{"compound": "monoclinic CuRbSe4U", "space_group": "No. 11", "method": "r2SCAN+rVV10", "computed bandgap [eV]": 0.00}
{"compound": "delafossite CuCoO2", "space_group": "R-3m", "method": "HSE06", "computed bandgap [eV]": 2.49}
{"compound": "tetragonal Li5Pt2Si", "space_group": "No. 115", "method": "r2SCAN", "Pt 5d contribution to N(E_F) in states per eV per Pt atom": 0.21, "Si 3p contribution to N(E_F) in states per eV per Si atom": 0.67}
{"compound": "monoclinic O8P2VZr", "space_group": "No. 12", "method": "r2SCAN+U and HSE06", "high-frequency dielectric constant": 3.29, "phonon contribution to the static permittivity": 6.11, "index of refraction": 1.81, "birefringence": 0.119, "reflectance in the transparent region below the gap": 0.084, "electronic polarizability [Å³ per formula unit]": 14.8}
{"compound": "MnWO4", "space_group": "P2/c", "system": "temperature: 300", "method": "Boltzmann equation in the hybrid HSE06", "remark": "without scattering by spins", "mean phonon thermal conductivity at room temperature from Boltzmann transport with the HSE06 hybrid functional [W/m·K]": 4.39, "lowest principal lattice thermal conductivity (LTC) at room temperature from an HSE06 phonon BTE calculation [W/m·K]": 2.67, "κ_L anisotropy (max/min) at room temperature from the HSE06 phonon BTE": 2.40}
{"compound": "tetragonal B2CGdNi2", "space_group": "No. 139", "method": "r2SCAN", "unscreened plasma energy of the conduction electrons [eV]": 4.66, "lowest principal unscreened plasma frequency [eV]": 4.11, "lowest plasmon frequency [eV]": 16.08, "solar absorptivity of the opaque material [%]": 45, "visible transmittance T_vis at a film thickness of 10 nm [%]": 24, "spectral width of the hyperbolic regime [eV]": 0.00}
{"compound": "L12 Ni3Fe", "space_group": "Pm-3m", "method": "HSE06", "remark": "without LO-TO splitting", "top zone-centre optical mode [cm⁻¹]": 301}
{"compound": "CaSe2O5", "space_group": "Pbcn", "method": "r2SCAN", "hole effective mass along the c axis [m0]": 1.6, "a-axis hole mass m_h,a [m0]": 6.3, "hole effective mass along [010] [m0]": 26}
{"compound": "rhombohedral In2S2Te", "space_group": "No. 160", "method": "r2SCAN+rVV10", "remark": "doubtful: two programs disagree under rVV10", "cell length c [Å]": 28.53}
{"compound": "Tl3PbCl5", "space_group": "P41", "method": "r2SCAN+rVV10", "ΔE(VB1–VB2) [eV]": 0.00}
{"compound": "Ti4C2SSe", "space_group": "P-6m2", "method": "PBEsol", "compression modulus [GPa]": 186}
{"compound": "monoclinic Ag5Cu", "space_group": "No. 12", "method": "r2SCAN", "Cu 3d contribution to N(E_F) in states per eV per Cu atom": 0.080, "Ag 4d contribution to N(E_F) in states per eV per Ag atom": 0.038}
{"compound": "monoclinic MgO8P2Sn", "space_group": "No. 12", "system": "-1% equibiaxial strain in (100)", "method": "HSE06", "computed bandgap [eV]": 4.98}
{"compound": "tetragonal AgGaMg2Te4", "space_group": "No. 121", "method": "PET-OMat-S (machine-learned potential)", "volume per atom [Å³ per atom]": 33.1}
{"compound": "monoclinic Ge3SSe2", "space_group": "No. 12", "method": "r2SCAN with spin–orbit coupling", "remark": "The undoped crystal's own electrons and holes change the coefficient by 10 μV/K or more up to 10¹⁸ per cm³ at 300 K, up to 10¹⁹ at 600 K and up to 10¹⁹ at 900 K, and the second set's often at heavier doping and lower temperature too. Those values hang on the overlap, and on giving electrons and holes the same relaxation time. r2SCAN can close a real gap. HSE06 gives these bands a gap of 0.15 eV", "Seebeck coefficient S of the undoped material at room temperature [μV K⁻¹]": 61, "Seebeck coefficient S of the undoped material at 600 K [μV K⁻¹]": 49, "Seebeck coefficient S of the undoped material at 900 K [μV K⁻¹]": 43}
{"compound": "hexagonal CrPTi", "space_group": "No. 189", "method": "r2SCAN", "Drude plasma frequency [eV]": 1.95, "root-mean-square Fermi velocity [×10⁵ m/s]": 2.17, "resistivity–mean free path product (ρλ) [×10⁻¹⁶ Ω m²]": 29.7, "smallest intraband plasma frequency [eV]": 1.70, "largest intraband plasma frequency [eV]": 2.37, "ρλ product along the best axis [×10⁻¹⁶ Ω m²]": 19.5}